compound  space group  method  remark  result
CuRuBr<sub>6</sub>  C2/m  r2SCAN+rVV10  -  unit-cell volume (Z = 2) 424.4 Å³
TiAl3-type TaPd<sub>3</sub>  -  vdW-DF-cx  -  unit cell volume 120.0 Å³; number of atoms in the cell 8
CsTlIn<sub>2</sub>Cl<sub>4</sub>  P2/m  PET-OMat-S (machine-learned potential)  -  unit cell volume 292.7 Å³; number of formula units Z 1
MnSnNi<sub>10</sub>  C2/m  PBEsol  -  volume of the unit cell 269.1 Å³; number of atoms in the cell 24
rutile-type cobaltous fluoride  -  PET-OMat-S (machine-learned potential)  -  cell volume V (Z = 2) 72.68 Å³; volume per atom 12.11 Å³
Y<sub>3</sub>In<sub>3</sub>GaAlN<sub>8</sub>  C222  SevenNet-l3i5+D3(BJ) (machine-learned potential)  -  volume of the unit cell 404.0 Å³; number of formula units Z 2; volume per atom 12.63 Å³
titanium(IV) oxide  P4<sub>2</sub>/nmc  PBEsol  -  cell volume (6 atoms) 57.99 Å³; volume per atom 9.665 Å³
wurtzite mercury(II) sulfide  P6<sub>3</sub>mc  HSE06  -  unit-cell volume (4 atoms) 104.3 Å³
Cs4PtAu3  P2/m  r2SCAN+rVV10  -  unit cell volume 300.2 Å³; number of atoms in the cell 8
Mg2Co3O5  I-4m2  PBEsol  -  unit-cell volume (Z = 2) 222.1 Å³; volume per atom 11.10 Å³
barium molybdate(VI)  Pna2<sub>1</sub>  r2SCAN+U  -  unit cell volume 408.2 Å³; number of atoms in the cell 24
Yb<sub>2</sub>InGe<sub>2</sub>  P4/mbm  r2SCAN  -  cell volume V (Z = 2) 226.4 Å³
AgP<sub>3</sub>O<sub>8</sub>  C2/m  r2SCAN  -  unit cell volume (Z = 2) 284.9 Å³
C<sub>10</sub>H<sub>22</sub>Cl<sub>4</sub>Se<sub>2</sub>Sn  C2/c  r2SCAN+rVV10  -  volume of the unit cell 1752 Å³; number of atoms in the cell 156
Ba<sub>17</sub>HgSb<sub>6</sub>(BO<sub>3</sub>)<sub>6</sub>  P31m  HSEsol  -  unit cell volume (Z = 1) 1150 Å³; volume per atom 23.96 Å³
gallium monoarsenide  -  PBE  -  conventional cell volume (8 atoms) 189.8 Å³
TaCrAlC  P-6m2  r2SCAN  -  cell volume (8 atoms) 104.7 Å³
Rb<sub>2</sub>K<sub>2</sub>ZrPo<sub>4</sub>  P-4  r2SCAN  -  unit cell volume 863.6 Å³; number of formula units Z 2; volume per atom 47.98 Å³
Al<sub>2</sub>HF<sub>5</sub>  C2  r2SCAN  -  unit cell volume (Z = 2) 166.5 Å³; volume per atom 10.41 Å³
InAlSe3  Cc  HSE06  -  conventional cell volume (20 atoms) 559.2 Å³
Pt<sub>2</sub>RhAuZn<sub>2</sub>  I4/mmm  SOGGA  -  unit cell volume (24 atoms) 341.4 Å³; volume per atom 14.23 Å³
MgB2O4  Pbcn  HSE06  -  volume of the conventional unit cell (Z = 4) 277.2 Å³
AuCu I  -  LDA  -  unit cell volume (2 atoms) 27.99 Å³
osmium monosilicide  Pm-3m  PBEsol  -  unit-cell volume (Z = 1) 25.27 Å³; volume per atom 12.64 Å³
MoB4  P63/mmc  r2SCAN  -  cell volume 82.30 Å³; number of atoms in the cell 10
Ti<sub>4</sub>Cu<sub>2</sub>O  Fd-3m  r2SCAN  -  unit cell volume 1477 Å³; number of formula units Z 16
Mg<sub>4</sub>RhZn  P4/mmm  r2SCAN+SOC  -  unit cell volume 106.7 Å³; number of atoms in the cell 6
In<sub>3</sub>GaP<sub>3</sub>As  R3m  PBE  -  volume of the unit cell (hexagonal axes) 623.9 Å³; number of atoms in the cell 24
GaAl<sub>2</sub>InAs<sub>2</sub>PSb  Pm  WC  -  volume of the unit cell 199.8 Å³; number of atoms in the cell 8
RuV<sub>3</sub>O<sub>8</sub>  Cmmm  PET-OMat-S (machine-learned potential)  doubtful: it relaxed to a cell whose proportions differ from the given one's by over 8%  volume of the conventional unit cell 250.5 Å³; number of atoms in the cell 24
AlSbO3  R3m  LDA  -  unit cell volume (hexagonal axes) 163.4 Å³; number of atoms in the cell 15; volume per atom 10.89 Å³
ordered Ti<sub>0.5</sub>Hf<sub>0.5</sub>O<sub>2</sub>  F-43m  PBEsol+D3(BJ)+SOC  -  cell volume (24 atoms) 640.9 Å³